Calculated properties

Within DFT (LDA), HfTi2Ga in P4/mmm, #123 is found to have a unit cell volume of 65.31 Å³, a number of atoms in the cell of 4 and a volume per atom of 16.33 Å³.

Ti2NbO2N3 in C2/m, #12 was studied in DFT-r2SCAN, where its unit cell volume equals 381.8 Å³, its number of formula units Z equals 4 and its volume per atom equals 11.93 Å³.